Calculated properties

According to r2SCAN meta-GGA, tetragonal Rh4Ga3Ge (space group #123) has a permittivity at 633 nm (ε1) of 2.1 and a permittivity at 633 nm (ε2) of 17.

At the r2SCAN meta-GGA level, Ce2Zn6Ge3 (space group P-62m) shows a permittivity at 633 nm (ε1) of 13 and a permittivity at 633 nm (ε2) of 33.

At the r2SCAN meta-GGA level, orthorhombic Sc6Ni5Rh (space group #65) shows a permittivity at 633 nm (ε1) of -1.6 and a permittivity at 633 nm (ε2) of 6.9.

According to r2SCAN meta-GGA, hcp dysprosium (space group #194) has a permittivity at 633 nm (ε1) of 0.48 and a permittivity at 633 nm (ε2) of 20.

According to r2SCAN meta-GGA, orthorhombic CaMgPdGa2 (space group #44) has a permittivity at 633 nm (ε1) of -9.9 and a permittivity at 633 nm (ε2) of 15.

At the r2SCAN meta-GGA level, monoclinic Mg2Zn2Ga7 (space group #12) shows a permittivity at 633 nm (ε1) of -37 and a permittivity at 633 nm (ε2) of 32.

According to r2SCAN+rVV10, hexagonal Sc2SbTe (space group #194) has a permittivity at 633 nm (ε1) of 6.0 and a permittivity at 633 nm (ε2) of 9.0.

According to r2SCAN meta-GGA, orthorhombic CaLa5In6 (space group #65) has a permittivity at 633 nm (ε1) of -4.7 and a permittivity at 633 nm (ε2) of 25.

At the r2SCAN meta-GGA level, monoclinic Mg4Pt2In3 (space group #12) shows a permittivity at 633 nm (ε1) of -12 and a permittivity at 633 nm (ε2) of 21.

At the r2SCAN meta-GGA level, Sr2MgPt4As3 (space group P-4m2) shows a permittivity at 633 nm (ε1) of -1.9 and a permittivity at 633 nm (ε2) of 13.

At the r2SCAN+rVV10 level, rhombohedral Y3Ag3SnSe8 (space group #166) shows a permittivity at 633 nm (ε1) of 9.8 and a permittivity at 633 nm (ε2) of 0.73.

At the r2SCAN meta-GGA level, orthorhombic NiCuAuZn (space group #47) shows a permittivity at 633 nm (ε1) of -5.2 and a permittivity at 633 nm (ε2) of 24.

At the r2SCAN meta-GGA level, tetragonal BaMnGe (space group #129) shows a permittivity at 633 nm (ε1) of 12 and a permittivity at 633 nm (ε2) of 15.

At the r2SCAN meta-GGA level, hexagonal NdPdTl (space group #189) shows a permittivity at 633 nm (ε1) of 0.89 and a permittivity at 633 nm (ε2) of 22.

According to r2SCAN meta-GGA, tetragonal V2RhPtH (space group #123) has a permittivity at 633 nm (ε1) of 1.1 and a permittivity at 633 nm (ε2) of 42.

According to r2SCAN meta-GGA, orthorhombic Y2RhGe3 (space group #25) has a permittivity at 633 nm (ε1) of 1.0 and a permittivity at 633 nm (ε2) of 19.

At the r2SCAN meta-GGA level, hexagonal tantalum disilicide shows a permittivity at 633 nm (ε1) of 20 and a permittivity at 633 nm (ε2) of 15.

At the r2SCAN meta-GGA level, orthorhombic LaNi2Au3 (space group #44) shows a permittivity at 633 nm (ε1) of -3.0 and a permittivity at 633 nm (ε2) of 20.

According to r2SCAN meta-GGA, orthorhombic SrAu2Sn (space group #62) has a permittivity at 633 nm (ε1) of -6.0 and a permittivity at 633 nm (ε2) of 22.

At the r2SCAN meta-GGA level, Zr6Pd7Ga16 (space group Fm-3m) shows a permittivity at 633 nm (ε1) of 3.7 and a permittivity at 633 nm (ε2) of 25.

According to r2SCAN meta-GGA, rhombohedral Y4CuZn2Al (space group #166) has a permittivity at 633 nm (ε1) of 3.4 and a permittivity at 633 nm (ε2) of 18.

According to r2SCAN meta-GGA, LaNiCu2 (space group R3m) has a permittivity at 633 nm (ε1) of -5.4 and a permittivity at 633 nm (ε2) of 16.

According to r2SCAN meta-GGA, tetragonal BaAg6Sn2 (space group #123) has a permittivity at 633 nm (ε1) of -6.2 and a permittivity at 633 nm (ε2) of 18.

According to r2SCAN+rVV10, orthorhombic Sr3YSe4 (space group #65) has a permittivity at 633 nm (ε1) of 2.4 and a permittivity at 633 nm (ε2) of 0.63.